Mg$_{2}$La$_{2}$CuAgP$_{4}$ in Cm, No. 8 was studied in DFT (LDA) (remark: doubtful: it includes the strain energy of another functional's geometry), where its enthalpy of formation equals -0.9 eV/atom.
Within DFT (r2SCAN), CdGeO3 ilmenite in R-3 is found to have a mass density of 6.83 g cm⁻³, an E$_{compound}$ − E$_{competing}$ phases of 12 meV/atom and a cohesive energy of 4.33 eV/atom. In experiments on CdGeO3 (diopside type, C2/c), the density is 5.7 g/cm³ (direct density measurement).
Within DFT (r2SCAN), Ni$_{2}$In$_{3}$ in P$\bar{3}$m1, No. 164 is found to have an average linear thermal expansion coefficient at 300 K of 14.4 ppm/°C, a mean coefficient of linear thermal expansion from 300 to 1000 K of 14.9 ppm/°C, a mean linear CTE at 300 K (full QHA) of 15.7 ppm/°C, an electronic contribution to the CTE of 0.1 ppm/°C, a Grüneisen parameter γ at 300 K of 2.02 and a thermal pressure coefficient at 300 K of 4.6 MPa/K.
Within r²SCAN+D3(BJ)-ATM, the (100) surface of CsTlCu2Cl4 in I222 (7.4 Å film) is found to have a surface electron affinity χ of 2.4 eV.
Within optB88-vdW, Cu$_{6}$Sn$_{5}$ in C2/c, No. 15 is found to have a second-order elastic constant C$_{33}$ of 120 GPa, a second-order elastic constant C$_{44}$ of 26.8 GPa and a second-order elastic constant C$_{66}$ of 32.6 GPa.
SrBeSbH in P3m1, No. 156 (-1.5% axial strain in the [0001] direction) was studied in PET-MAD-S 1.6 (machine-learned potential), where its V/N equals 19 A^3/atom.
Within r²SCAN+rVV10, KCmCl4 in P-1 is found to have a minimum Cm–Cl interatomic distance of 2.66 Å and a d$_{NN}$(K–Cl) of 3.10 Å.
Within r²SCAN + SOC, Y$_{5}$ScN$_{6}$ in C2/m, No. 12 (remark: The undoped crystal's own electrons and holes change the coefficient by 10 μV/K or more up to 10¹⁸ per cm³ at 600 K and up to 10¹⁹ at 900 K, and the second set's often at heavier doping and lower temperature too. Those values, of which some even have their sign reversed, hang on the gap, and on giving electrons and holes the same relaxation time. r2SCAN usually makes a gap too narrow. HSE06 gives these bands a gap of 1.05 eV) is found to have an undoped Seebeck coefficient along the best-conducting direction at 300 K of -457 μV K⁻¹, an undoped Seebeck coefficient along the best-conducting direction at 600 K of -231 μV K⁻¹, an undoped Seebeck coefficient along the best-conducting direction at 900 K of -155 μV K⁻¹, a Seebeck coefficient α without doping (second most conductive axis, T = 300 K) of -454 μV K⁻¹, a Seebeck coefficient α without doping (second most conductive axis, T = 600 K) of -230 μV K⁻¹ and a Seebeck coefficient α without doping (second most conductive axis, T = 900 K) of -154 μV K⁻¹.
La$_{2}$MnAuN in P4/mmm, No. 123 was studied in DFT (r2SCAN), where its N(E$_{F}$) with SOC equals 0.59 per eV per atom.
Zr$_{8}$N$_{5}$ in P$\bar{4}$m2, No. 115 was studied in DFT (r2SCAN), where its mass density equals 6.82 g cm⁻³, its E$_{compound}$ − E$_{competing}$ phases equals 31 meV/atom, its cohesive energy equals 6.87 eV/atom and its DOS at the Fermi level equals 0.44 per eV per atom.
MgZn$_{2}$Ga in Cmcm, No. 63 was studied in DFT (r2SCAN), where its C$_{abs}$/V of a small sphere in water (400–700 nm) equals 6.2 μm²/μm³ and its C$_{abs}$/V of a small sphere in water (700–1350 nm) equals 3.0 μm²/μm³.
Within r²SCAN+rVV10, monoclinic Cu$_{6}$Sn$_{5}$(001)/cubic CdTe(110) is found to have a minimum interfacial distance of 2.52 Å and an interface dipole of -0.08 eV.
Within r²SCAN+rVV10, Cs2Nd2PaS6 in C2/m is found to have an enthalpy of formation of -2.1 eV/atom.
As on Ga's site in Ga8SbAs7 in F-43m (site 16e at 0.13 0.13 0.13) was studied in r²SCAN with HSE06 band edges (remark: further charges may be stable), where its zero-phonon energy for hole capture at a centre of charge 0 equals 0.56 eV, its lattice relaxation energy for hole capture by the 0 charge state equals 0.12 eV, its average phonon energy for hole capture in charge state 0 equals 23 meV, its Huang–Rhys factor S (lower bound, hole capture, q = 0) equals 5.4, its classical activation barrier to radiationless hole capture at a centre of charge 0 equals 0.39 eV and its emission maximum assuming radiative hole capture by a center of charge 0 equals 0.44 eV.
Within r²SCAN+rVV10, LiTl$_{3}$Ce$_{2}$Se$_{6}$ in C2/m, No. 12 is found to have an average Bader volume per Li atom of 4.4 Å³, an average Bader volume per Tl atom of 30.4 Å³, an average Bader volume per Ce atom of 19.6 Å³ and an average Bader volume per Se atom of 34.6 Å³.
Within DFT (r2SCAN), Y2WO6 in P2/c is found to have a pressure derivative of the highest mode frequency of 3.4 cm-1/GPa, a mode Grüneisen parameter γ of the highest optical phonon of 0.67, a lowest Grüneisen parameter among modes from 50 cm-1 upward of -0.7 and a K of 163 GPa.